Ga6 Mn1 Os6 (space group Immm) was studied in DFT-PBEsol (remark: doubtful: it relaxed to a cell whose proportions differ from the given one's by over 8%), where its unit cell volume equals 403.2 Å³ and its number of formula units Z equals 2. Pt1 Si3 Th2 (space group Imm2) was studied in r2SCAN+rVV10, where its unit cell volume (12 atoms) equals 249.1 Å³ and its volume per atom equals 20.76 Å³. Ni2PdIn2 (space group P3m1) was studied in MACE-MPA-0 (machine-learned potential), where its unit cell volume equals 85.17 Å³, its number of formula units Z equals 1 and its volume per atom equals 17.03 Å³. Ga3 Ni12 Os1 (space group P4/mmm) was studied in MACE-MPA-0 (machine-learned potential), where its unit cell volume equals 184.7 Å³, its number of atoms in the cell equals 16 and its volume per atom equals 11.55 Å³. MgCd3SeTe2S (space group Pm) was studied in DFT (LDA), where its unit cell volume (8 atoms) equals 228.1 Å³. Ag1 Au1 Hf1 Zr1 (space group P4mm) was studied in optB86b-vdW, where its unit cell volume (4 atoms) equals 77.56 Å³. Within DFT-r2SCAN, GaSiO3 (space group I41/a) is found to have a unit cell volume of 2515 Å³, a number of formula units Z of 32 and a volume per atom of 15.72 Å³. Hf1 In1 Zr4 (space group P2/m) was studied in DFT-PBEsol, where its unit cell volume (Z = 1) equals 130.4 Å³ and its volume per atom equals 21.74 Å³. LiCaRuGa3 (space group R3m) was studied in DFT-PBEsol, where its unit cell volume (hexagonal axes) equals 310.0 Å³ and its number of atoms in the cell equals 18. Y5RhIn2 (space group Pbam) was studied in DFT-r2SCAN, where its unit cell volume equals 436.0 Å³, its number of atoms in the cell equals 16 and its volume per atom equals 27.25 Å³. cubic diamond (C) was studied in CHGNet 0.3.0+D3(BJ) (machine-learned potential), where its unit cell volume (8 atoms) equals 44.85 Å³ and its volume per atom equals 5.606 Å³. Within DFT (LDA), Ge1 O4 Sn1 (space group Cmmm) is found to have a unit cell volume of 126.5 Å³, a number of formula units Z of 2 and a volume per atom of 10.54 Å³. Within DFT-r2SCAN, Sn (space group I41/a) is found to have a unit cell volume (16 atoms) of 501.4 Å³ and a volume per atom of 31.34 Å³. B4 Hf1 Mg1 (space group Immm) was studied in DFT-r2SCAN, where its unit cell volume (Z = 2) equals 117.2 Å³. Within DFT-r2SCAN, Mg2CdZn3S6 (space group P3m1) is found to have a unit cell volume of 258.4 Å³ and a number of atoms in the cell of 12. Within PET-MAD-S 1.6 (machine-learned potential), Ga2AlB2N5 (space group R3m) is found to have a unit cell volume (hexagonal axes) of 269.0 Å³ and a number of formula units Z of 3. F4 Fe1 Na1 (space group P2_1/c) was studied in r2SCAN+U, where its unit cell volume (12 atoms) equals 153.7 Å³. Within SevenNet-l3i5 (machine-learned potential), NbCoGe (space group Pnma) is found to have a unit cell volume (Z = 4) of 171.6 Å³. InZr4N5 (space group I4/m) was studied in DFT-r2SCAN, where its unit cell volume (Z = 2) equals 244.6 Å³. cubic Ag2O (space group Pn-3m) was studied in DFT (LDA), where its unit cell volume (Z = 2) equals 102.0 Å³. Within PBE+U, O9 Sn2 Sr3 V1 (space group C2/c) is found to have a unit cell volume of 792.0 Å³ and a number of atoms in the cell of 60. Within r2SCAN+SOC, Ru3 Si2 Zn1 (space group P4/mmm) is found to have a unit cell volume of 76.15 Å³ and a number of atoms in the cell of 6. ScNiAlN (space group P4/nmm) was studied in DFT-r2SCAN, where its unit cell volume equals 102.5 Å³, its number of formula units Z equals 2 and its volume per atom equals 12.81 Å³. Within DFT-PBEsol, cubic BaPbO3 is found to have a unit cell volume of 78.56 Å³ and a number of formula units Z of 1.